Calculated properties

monoclinic CuF<sub>2</sub> (No. 14) | PBE0 | volume of the conventional unit cell: 70.74 Å³ | number of atoms in the cell: 6 | volume per atom: 11.79 Å³
trigonal RaSr<sub>2</sub>O<sub>3</sub> (No. 164) | r2SCAN meta-GGA | volume of the conventional unit cell (6 atoms): 114.8 Å³
tetragonal CsMnP (No. 129) | DFT (PBE) | volume of the conventional unit cell (6 atoms): 204.7 Å³
tetragonal CsPt<sub>2</sub>Ge<sub>2</sub> (No. 139) | DFT (PBE) | volume of the conventional unit cell: 261.2 Å³ | number of formula units Z: 2
C4H9PO4S (Pc) | HSE06+D3 | volume of the conventional unit cell: 415.4 Å³ | number of atoms in the cell: 38 | volume per atom: 10.93 Å³
diamond-cubic Ge (Fd-3m) | PET-OMat-S (machine-learned potential) | volume of the conventional unit cell: 191.9 Å³ | number of atoms in the cell: 8 | volume per atom: 23.99 Å³
tetragonal NbVN (No. 129) | HSE12+SOC | volume of the conventional unit cell: 68.13 Å³ | number of atoms in the cell: 6
MnFeNi6 (I4/mmm) | r2SCAN meta-GGA | volume of the conventional unit cell: 351.4 Å³ | number of formula units Z: 4
Ca6Mg23 (Fm-3m) | BEEF-vdW | volume of the conventional unit cell: 3129 Å³ | number of atoms in the cell: 116
BeGeN2 (Pna21) | r2SCAN meta-GGA | volume of the conventional unit cell: 299.8 Å³ | number of formula units Z: 8
monoclinic Fe<sub>2</sub>RuPt<sub>8</sub> (No. 12) | r2SCAN meta-GGA | volume of the conventional unit cell: 325.8 Å³ | number of formula units Z: 2
NpH2Br (R-3m) | r2SCAN+rVV10 | volume of the conventional unit cell (hexagonal axes, Z = 6): 404.9 Å³
IrPtAl2 (Fm-3m) | MS1 | volume of the conventional unit cell (16 atoms): 221.1 Å³
YbAgGe (P-62m) | r2SCAN meta-GGA | volume of the conventional unit cell (Z = 3): 185.4 Å³
rhombohedral W<sub>3</sub>B<sub>5</sub> (No. 155) | r2SCAN meta-GGA | volume of the conventional unit cell (hexagonal axes, Z = 3): 223.4 Å³ | volume per atom: 9.310 Å³
moncheite (PtTe<sub>2</sub>) | r2SCAN+rVV10 | volume of the conventional unit cell: 75.23 Å³ | number of atoms in the cell: 3
B1 LaTe | DFT (PBEsol) | volume of the conventional unit cell (8 atoms): 260.8 Å³
β-K2SO4-type Tl<sub>2</sub>SeO<sub>4</sub> | SCAN | volume of the conventional unit cell (Z = 4): 520.5 Å³
Y3AlC (Pm-3m) | r2SCAN meta-GGA | volume of the conventional unit cell: 116.7 Å³ | number of atoms in the cell: 5
trigonal Cd<sub>2</sub>STe (No. 156) | DFT (PBEsol) | volume of the conventional unit cell: 116.1 Å³ | number of formula units Z: 1
cubic Ca<sub>12</sub>Bi<sub>4</sub>N<sub>3</sub>Se (No. 229) | r2SCAN+rVV10 | volume of the conventional unit cell: 1005 Å³ | number of formula units Z: 2
InGa2AlO6 (R3) | MACE-MPA-0 (machine-learned potential) | volume of the conventional unit cell (hexagonal axes): 312.1 Å³ | number of atoms in the cell: 30 | volume per atom: 10.40 Å³
tetragonal Nb<sub>2</sub>MoRu<sub>4</sub>Rh (No. 123) | HSE06 hybrid DFT | volume of the conventional unit cell (8 atoms): 116.5 Å³ | volume per atom: 14.56 Å³
antifluorite Mg<sub>2</sub>Sn | SevenNet-l3i5 (machine-learned potential) | volume of the conventional unit cell (12 atoms): 316.3 Å³
layered hexagonal AlN | PET-OMat-S (machine-learned potential) | volume of the conventional unit cell (Z = 2): 39.69 Å³ | volume per atom: 9.923 Å³
C40 VSi2 (P6422) | HSE06 hybrid DFT | volume of the conventional unit cell: 111.3 Å³ | number of atoms in the cell: 9
monoclinic LiP<sub>2</sub> (No. 12) | r2SCAN meta-GGA | volume of the conventional unit cell: 228.0 Å³ | number of atoms in the cell: 12
cubic Y<sub>3</sub>LuAl<sub>4</sub> (No. 229) | DFT (PBEsol) | volume of the conventional unit cell: 355.4 Å³ | number of atoms in the cell: 16
rhombohedral GeS (No. 160) | DFT-LDA | volume of the conventional unit cell (hexagonal axes): 113.3 Å³ | number of formula units Z: 3
triclinic Ag<sub>2</sub>TeS (No. 1) | r2SCAN meta-GGA | volume of the conventional unit cell: 182.8 Å³ | number of formula units Z: 2 | volume per atom: 22.85 Å³
tetragonal BaLaO<sub>2</sub>Cl (No. 99) | r2SCAN+rVV10 | volume of the conventional unit cell: 126.3 Å³ | number of formula units Z: 1 | volume per atom: 25.27 Å³
rhombohedral Tl<sub>2</sub>NiMn<sub>2</sub>O<sub>6</sub> (No. 148) | HSE06 hybrid DFT | volume of the conventional unit cell (hexagonal axes, 33 atoms): 594.7 Å³ | volume per atom: 18.02 Å³